| Formula | Symmetry | Theory | Result |
|---|---|---|---|
| tetragonal SnGa₉In₂ | No. 123 | DFT-r2SCAN | D(EF) with spin-orbit interaction 0.39 per eV per atom |
| tetragonal Sn₄Zn₃PdSr₂ | No. 115 | DFT-r2SCAN | D(EF) with spin-orbit interaction 0.35 per eV per atom |
| ThRu2B2 | Fddd | DFT-r2SCAN | D(EF) with spin-orbit interaction 0.28 per eV per atom |
| orthorhombic IrSc₃B₇ | No. 63 | DFT-r2SCAN | D(EF) with spin-orbit interaction 0.22 per eV per atom; E_coh with spin-orbit coupling 6.42 eV per atom |
| monoclinic Pd₄TaMg | No. 12 | DFT-r2SCAN | D(EF) with spin-orbit interaction 0.49 per eV per atom |
| orthorhombic ZnPt₃La₄ | No. 25 | DFT-r2SCAN | D(EF) with spin-orbit interaction 0.76 per eV per atom; E_coh with spin-orbit coupling 5.05 eV per atom |
| tetragonal Ir₃Fe | No. 139 | DFT-r2SCAN | D(EF) with spin-orbit interaction 0.64 per eV per atom; E_coh with spin-orbit coupling 6.04 eV per atom |
| Fe2Sb3As | Pm | DFT-r2SCAN | D(EF) with spin-orbit interaction 0.29 per eV per atom |
| orthorhombic Bi₅La | No. 65 | r²SCAN+rVV10 | D(EF) with spin-orbit interaction 0.67 per eV per atom |
| monoclinic La₃SbTe₂ | No. 15 | r²SCAN+rVV10 | D(EF) with spin-orbit interaction 0.52 per eV per atom |
| tetragonal PtMg₂LaSi | No. 107 | DFT-r2SCAN | D(EF) with spin-orbit interaction 0.36 per eV per atom; E_coh with spin-orbit coupling 4.20 eV per atom |
| orthorhombic Ga₅Pt₂Sr | No. 71 | DFT-r2SCAN | D(EF) with spin-orbit interaction 0.27 per eV per atom |
| orthorhombic Sn₅Y | No. 65 | DFT-r2SCAN | D(EF) with spin-orbit interaction 0.54 per eV per atom |
| tetragonal IrRhWNb | No. 119 | DFT-r2SCAN | D(EF) with spin-orbit interaction 0.67 per eV per atom; E_coh with spin-orbit coupling 6.77 eV per atom |
| Hf2NiAs | P21/m | DFT-r2SCAN | D(EF) with spin-orbit interaction 0.54 per eV per atom |
| FeIr5 | P-62m | DFT-r2SCAN | D(EF) with spin-orbit interaction 0.95 per eV per atom; E_coh with spin-orbit coupling 6.11 eV per atom |
| tetragonal WZr₁₀Sb₅ | No. 97 | DFT-r2SCAN | D(EF) with spin-orbit interaction 0.78 per eV per atom |
| monoclinic PtNb₂Se₇ | No. 12 | r²SCAN+rVV10 | D(EF) with spin-orbit interaction 0.12 per eV per atom |
| orthorhombic CuHf₆C₄ | No. 63 | DFT-r2SCAN | D(EF) with spin-orbit interaction 0.31 per eV per atom; E_coh with spin-orbit coupling 7.28 eV per atom |
| Lu3Ir3Ga8 | Immm | DFT-r2SCAN | D(EF) with spin-orbit interaction 0.40 per eV per atom |
| ScHfZr4Ge4 | P4/m | DFT-r2SCAN | D(EF) with spin-orbit interaction 0.64 per eV per atom |
| BaLa4Te5 | C2/m | r²SCAN+rVV10 | D(EF) with spin-orbit interaction 0.60 per eV per atom |
| tetragonal GaHg₂CuSe₄ | No. 82 | r²SCAN+rVV10 | D(EF) with spin-orbit interaction 0.00 per eV per atom |
| monoclinic Au₂Pt₅La₅ | No. 12 | DFT-r2SCAN | D(EF) with spin-orbit interaction 0.57 per eV per atom |
| hexagonal PtRbP | No. 187 | r²SCAN+rVV10 | D(EF) with spin-orbit interaction 0.53 per eV per atom; E_coh with spin-orbit coupling 3.87 eV per atom |
| tetragonal Al₅CoHf | No. 123 | DFT-r2SCAN | D(EF) with spin-orbit interaction 0.30 per eV per atom; E_coh with spin-orbit coupling 4.52 eV per atom |
| cubic NiBiTe | No. 198 | DFT-r2SCAN | D(EF) with spin-orbit interaction 0.59 per eV per atom |
| Y2Pt2Zn | Immm | DFT-r2SCAN | D(EF) with spin-orbit interaction 0.56 per eV per atom; E_coh with spin-orbit coupling 5.09 eV per atom |
| Ba2IrIn | Cm | r²SCAN+rVV10 | D(EF) with spin-orbit interaction 0.79 per eV per atom |
| tetragonal AmFe₂BaO₅ | No. 123 | r²SCAN+U | D(EF) with spin-orbit interaction 0.10 per eV per atom |
| monoclinic IrAg₂O₅ | No. 15 | DFT-r2SCAN | D(EF) with spin-orbit interaction 0.38 per eV per atom |
| rhombohedral Fe₈Hf₃Sc | No. 160 | DFT-r2SCAN | D(EF) with spin-orbit interaction 0.49 per eV per atom; E_coh with spin-orbit coupling 5.15 eV per atom |